Computed values

Within PW91, calcium thioaluminate (CaAl2S4) (space group I-4, tetragonal) (remark: doubtful) is found to have a harmonic mean of the directional hole effective masses of 1.374 m_0.
rocksalt calcium selenide (uniaxial strain ε = +2.25% along [001]) was studied in optB88-vdW, where its harmonic mean of the directional hole effective masses equals 0.400 m_0, its E(ε) − E(0) equals 4.135 meV atom⁻¹ and its σ_uniaxial (tensile > 0) equals 2.170 GPa.
ordered Mg0.5Zn0.5O (space group P-4m2, tetragonal) (+0.8% (100) biaxial strain) was studied in PW91, where its harmonic mean of the directional hole effective masses equals 0.774 m_0, its E(ε) − E(0) equals 1.041 meV atom⁻¹ and its ⟨σ∥⟩ (tension positive) equals 1.616 GPa.
Within PBEsol, Ba2SrAl3Ge3H3 (space group R3, rhombohedral) is found to have a harmonic mean of the directional hole effective masses of 1.034 m_0, a Hill shear modulus of 40.42 GPa, an E_Hill of 96.04 GPa, a maximum phonon frequency at Γ (simulation cell) of 1236 1/cm, an alloy formation enthalpy from the P3m1 parent compounds BaAlGeH and SrAlGeH of 1.822 meV atom⁻¹ and a ν (Hill average) of 0.188.